DFT results

non-crystalline germanium-selenium (46 at.% Ge and 54 at.% Se) / r²SCAN+rVV10 (remark: a learned potential made the glass; this method failed its lab check; its conductivities tend to be low) / vibrational thermal conductivity at 100 K in the Allen–Feldman model 0.172 W m⁻¹ K⁻¹ / vibrational thermal conductivity at 150 K in the Allen–Feldman model 0.185 W m⁻¹ K⁻¹ / vibrational thermal conductivity at 200 K in the Allen–Feldman model 0.190 W m⁻¹ K⁻¹ / vibrational thermal conductivity at 250 K in the Allen–Feldman model 0.193 W m⁻¹ K⁻¹ / vibrational thermal conductivity at 400 K in the Allen–Feldman model 0.196 W m⁻¹ K⁻¹ / vibrational thermal conductivity at 500 K in the Allen–Feldman model 0.197 W m⁻¹ K⁻¹
Rb2NaAlH6 (Fm-3m) / r²SCAN shifted to the HSE06 gap / lowest photon energy with direct absorption coefficient α_dir ≥ 10 μm⁻¹ 5.67 eV / α_dir(589 nm) 0.00 per μm / photovoltaic efficiency limit of a 0.5 μm film from direct optical transitions 0.0 %
Cs2TlMg2F7 (I4/mmm) / r2SCAN / in-plane (ab) electron effective mass 0.50 m₀ / electron effective mass me* along the c direction 10 m₀
BaLa2ScO5 (Immm) / r2SCAN / La quadrupolar coupling magnitude 62.5 MHz / highest ν_NQR(La) 12.9 MHz / EFG tensor eigenvalue Vzz for Sc -4.44 ×10²¹ V/m² / EFG asymmetry parameter η at the Sc site 0.71 / Sc quadrupolar coupling magnitude 23.6 MHz / highest ν_NQR(Sc) 4.79 MHz
Cs3Ca2MgCl9 (P-3m1) / r²SCAN+rVV10 / minimum Mg–Cl interatomic distance 2.50 Å / minimum Ca–Cl interatomic distance 2.68 Å / minimum Cs–Cl interatomic distance 3.71 Å
NaAgIrF6 (P-31c) / r2SCAN / Ag magnetic moment 0.04 μB / Ir magnetic moment 0.49 μB
AuSeO3 (P-1), (001) facet, half a layer of Au termination above O / r²SCAN+rVV10 / surface relaxation Δz of the outer Au atoms (relative to the slab center, outward positive) -0.27 Å
NbSnSb (Fmmm) / r2SCAN (remark: metallic, and in good metals electrons carry most of the heat) / bulk modulus divided by modulus of rigidity 1.53 / longitudinal sound velocity 5.04 km/s / S-wave velocity VS 2.98 km/s / Debye velocity 3.30 km/s / Debye characteristic temperature 350 K / glass limit of κ_lat 0.78 W m⁻¹ K⁻¹
4H-SiC/a-LuO1.09N0.27 interface / dielectric-dependent PBE0 (remark: a learned potential made the glass) / computed insulator band gap 3.771 eV
Zr3Ni2RhAl3 (P-62m) / r2SCAN (remark: metallic, and in good metals electrons carry most of the heat) / bulk modulus divided by modulus of rigidity 2.55 / longitudinal sound velocity 5.95 km/s / S-wave velocity VS 3.02 km/s / Debye velocity 3.39 km/s / Debye characteristic temperature 397 K / glass limit of κ_lat 1.0 W m⁻¹ K⁻¹
NbPdTe5 (Pnma) / r²SCAN+rVV10 / elastic stiffness constant C44 7.3 GPa / elastic stiffness constant C55 5.5 GPa / elastic stiffness constant C66 35.9 GPa
ZrNiC (P-62m) / r2SCAN / unscreened plasma energy of the conduction electrons 1.73 eV / smallest principal value of unscreened ħω_p 1.43 eV / lowest plasmon energy 18.45 eV / total solar absorptance of an opaque surface 51 % / visible light transmittance of a 10 nm film 27 % / hyperbolic bandwidth 0.00 eV
ordered In0.6Ga0.4As0.2Sb0.8 (R3m), -2.25% uniaxial strain along [0001], other dimensions held / r2SCAN / strain energy 5.011 meV/atom / uniaxial stress (tension positive) -2.308 GPa
NaBaLaBr6 (P-31c) / r²SCAN+rVV10 / Br 4p-band center vs. VBM (occupied states) -0.87 eV
Ba2Zn3InAl4 (P-4m2) / r2SCAN / formation enthalpy -0.29 eV atom⁻¹
Ti2FeIr2CuIn2 (P-4m2) / r2SCAN / AFM–PM transition temperature TN 664 K / mean-field ordering temperature 857 K / magnon bandwidth W 363 meV
CaIr2In7 (I4/mmm) / PET-OMat-S (machine-learned potential) / minimum optical phonon frequency ω_min at the Γ point (imaginary modes negative) 40.41 cm⁻¹
quartz-type GeO2, electrons / PBEsol on HSE06 bands / carrier drift mobility (300 K) 97 cm²/Vs / weighted mobility μw at room temperature 26 cm²/Vs / D(300 K) 2.5 cm²/s / transport relaxation time τ at room temperature 23 fs / percent of resistivity from LA and TA phonons (rounded to the nearest 5%) 5 / m*_cond(300 K) 0.42 m₀
Au5Zn2Al2 (C2/m), (010) facet, 6.5 Å film / GAM / D(E) averaged from about 0.2 eV below to about 0.2 eV above EF 0.365 states/eV per atom
monoclinic ZrO2 (P2_1/c), defect pair of Cl substituting for O and C substituting for O / PBE0 (remark: a level of C_O–Cl_O may be missing) / metastable ε(+5/+4) − Ev 2.83 eV
ZnSc2O4 spinel, (111) facet, half a layer of Sc termination above Zn, from the bulk band edges / r2SCAN / surface electron affinity (EA) 0.78 eV
AgPtO2 (P2/m) / HSE06 / formation enthalpy -0.36 eV atom⁻¹
Cu5O4(PO4)2 (P-1) / r2SCAN / θCW -92 K
ordered LaCuSe1.5S0.5 (P2_1), elements: metals / r2SCAN (remark: another defect is cheaper) / lowest energy change on exchanging the positions of two dissimilar atoms 2.76 eV
NaGaCl3Br (Cm), -1.2% uniaxial strain along [010] / r2SCAN / maximum first-shell bond length around bromine 2.329 Å
film of FeB-type TiB(101) on orthorhombic Ru5Si3(110) / r²SCAN+rVV10 / ideal work of separation (W_sep) 5.46 J m-2 / shortest interatomic distance across the interface 2.08 Å / Φ(TiB) − Φ(Ru5Si3) -1.39 eV
Ba2Ag5Ga5 (Amm2) / r2SCAN / formation enthalpy -0.30 eV atom⁻¹
Co5Ni3 (Cmmm) / r2SCAN / absorptive part of the interband relative permittivity at 0.5 eV 66 / absorptive part of the interband relative permittivity at 0.75 eV 46 / absorptive part of the interband relative permittivity at 1 eV 35 / absorptive part of the interband relative permittivity at 1.25 eV 28 / absorptive part of the interband relative permittivity at 1.5 eV 24 / absorptive part of the interband relative permittivity at 2 eV 20
La3Si2O7Cl3 (P2_1) / r2SCAN (remark: signs depend on the cell's orientation) / SHG coefficient d16 -1.37 pm/V / SHG coefficient d14 0.44 pm/V / SHG coefficient d23 0.27 pm/V / SHG coefficient d22 -0.23 pm/V
B6C (R-3m), Ga substituting for B (next to 1 C), 1 in 48 / LDA / D(E) averaged from about 0.4 eV below to about 0.4 eV above EF 0.145 states/eV per atom
AgCu3Co4O12 (Im-3) / r²SCAN+U / average QTAIM atomic volume of Ag 13.0 Å3 / average QTAIM atomic volume of Cu 8.2 Å3 / average QTAIM atomic volume of Co 6.9 Å3 / average QTAIM atomic volume of O 9.4 Å3
NaLuS2 (R-3m), Mg substituting for Lu / HSE06 / ε(+1/−1) − Ev 0.42 eV / Ec − ε(+1/−1) 2.85 eV